First-principles data

Task: estimate the HSE result for Ag<sub>3</sub>AsS<sub>4</sub> (Pmn2<sub>1</sub>).
Answer: unit cell volume 368.9 Å³ and number of atoms in the cell 16

Task: estimate the MACE-MPA-0 (machine-learned potential) result for PbMn<sub>2</sub>Cl<sub>6</sub> (P-31m).
Answer: cell volume 240.2 Å³ and number of atoms in the cell 9

Task: estimate the GGA-PBEsol result for TiMn<sub>2</sub> (I4/mmm).
Answer: unit cell volume 71.29 Å³ and number of atoms in the cell 6

Task: estimate the SevenNet-0 (machine-learned potential) result for FeCo<sub>2</sub>Pt<sub>3</sub>Ni<sub>2</sub> (P4mm).
Answer: unit cell volume 102.7 Å³, number of formula units Z 1 and volume per atom 12.84 Å³

Task: estimate the PET-OMat-S (machine-learned potential) result for Y8C4Bi (C2/m).
Answer: unit cell volume 576.6 Å³, number of atoms in the cell 26 and volume per atom 22.18 Å³

Task: estimate the vdW-DF3-opt2 result for Mg<sub>3</sub>Y<sub>3</sub>RhAgAu (P-6).
Answer: unit cell volume (9 atoms) 197.9 Å³ and volume per atom 21.99 Å³

Task: estimate the r²SCAN result for Y<sub>6</sub>CSe<sub>5</sub> (C2/m).
Answer: conventional cell volume 548.4 Å³ and number of formula units Z 2

Q: What does r²SCAN+rVV10 give for AgMgBe<sub>2</sub>AlTe<sub>5</sub> (P1)?
A: The unit cell volume is 273.8 Å³, the number of formula units Z is 1 and the volume per atom is 27.38 Å³.

Q: What does PET-OMat-S (machine-learned potential) give for Fe<sub>4</sub>CoNi<sub>2</sub> (R-3m)?
A: The volume of the conventional unit cell (hexagonal axes) is 240.2 Å³ and the number of atoms in the cell is 21.

Q: What does GGA-PBEsol give for CaMg (Cmmm)?
A: The unit cell volume is 121.1 Å³ and the number of atoms in the cell is 4.

Q: What does GGA-PBE give for PbRu<sub>2</sub>SnO<sub>6</sub> (P4/mmm)?
A: The volume of the conventional unit cell is 125.7 Å³ and the number of formula units Z is 1.

Q: What does MACE-MPA-0 (machine-learned potential) give for CoNiSi<sub>2</sub> (Pmn2<sub>1</sub>)?
A: The unit cell volume is 94.48 Å³ and the number of atoms in the cell is 8.

Task: estimate the GGA-PBEsol result for Hf3Nb3Si2 (R-3).
Answer: cell volume (hexagonal axes, 48 atoms) 840.0 Å³ and volume per atom 17.50 Å³

Q: What does LDA give for In<sub>4</sub>SbP<sub>3</sub> (P-43m)?
A: The volume of the conventional unit cell is 215.1 Å³ and the number of formula units Z is 1.

Q: What does OFR2 give for BaCu2 (Fd-3m)?
A: The cell volume V (24 atoms) is 484.0 Å³ and the volume per atom is 20.17 Å³.

Task: estimate the r²SCAN+rVV10 result for LBO (LiB3O5) (Pna21).
Answer: cell volume (36 atoms) 315.4 Å³

Q: What does GGA-PBE give for In<sub>2</sub>Al<sub>8</sub>P<sub>5</sub>SbAs<sub>4</sub> (Cm)?
A: The volume of the unit cell is 949.2 Å³ and the number of formula units Z is 2.

Task: estimate the r²SCAN result for RbUBS<sub>4</sub> (P2<sub>1</sub>/m).
Answer: unit cell volume 328.6 Å³, number of formula units Z 2 and volume per atom 23.47 Å³

Q: What does MEAM (force field) give for FeCoNi<sub>2</sub> (C2/m)?
A: The unit cell volume is 90.00 Å³ and the number of formula units Z is 2.

Q: What does r²SCAN+U+rVV10 give for MnCl (Cmcm)?
A: The unit cell volume is 167.9 Å³, the number of atoms in the cell is 8 and the volume per atom is 20.99 Å³.

Q: What does PBE+U give for AgCd<sub>3</sub>VO<sub>6</sub> (R-3c)?
A: The cell volume V (hexagonal axes, Z = 6) is 888.4 Å³ and the volume per atom is 13.46 Å³.

Task: estimate the GGA-PBEsol result for TiAl2Si (I4/mmm).
Answer: unit-cell volume (8 atoms) 117.8 Å³

Task: estimate the r²SCAN result for MnNb<sub>2</sub>N<sub>3</sub> (P6<sub>3</sub>/mcm).
Answer: unit cell volume (Z = 4) 251.5 Å³ and volume per atom 10.48 Å³

Q: What does r²SCAN give for NaBa<sub>2</sub>O<sub>6</sub>I (Fm-3m)?
A: The volume of the conventional unit cell is 579.0 Å³ and the number of formula units Z is 4.

Task: estimate the r²SCAN result for Co4RuGa (C2/m).
Answer: unit cell volume (12 atoms) 144.7 Å³

Q: What does LDA give for SrMg<sub>2</sub>Zr<sub>3</sub>N<sub>6</sub> (C2/m)?
A: The unit-cell volume is 292.2 Å³ and the number of formula units Z is 2.

Task: estimate the r²SCAN result for Li<sub>2</sub>Cu<sub>5</sub>S<sub>5</sub> (C2).
Answer: conventional cell volume (24 atoms) 376.6 Å³

Task: estimate the r²SCAN result for ScZr2OsCu2 (P4/mmm).
Answer: unit cell volume (6 atoms) 103.7 Å³

Q: What does GGA-PBE give for KPd<sub>2</sub>O<sub>3</sub> (R-3m)?
A: The volume of the unit cell (hexagonal axes) is 623.4 Å³ and the number of formula units Z is 6.

Task: estimate the r²SCAN result for Zr<sub>3</sub>WN<sub>6</sub> (Cmc2<sub>1</sub>).
Answer: volume of the conventional unit cell (40 atoms) 500.0 Å³

Q: What does r²SCAN give for LaIr<sub>2</sub>Zn<sub>2</sub> (I4/mmm)?
A: The cell volume is 189.6 Å³ and the number of atoms in the cell is 10.

Q: What does GGA-PBEsol give for IrCo<sub>2</sub>Al (Immm)?
A: The cell volume V is 97.20 Å³ and the number of atoms in the cell is 8.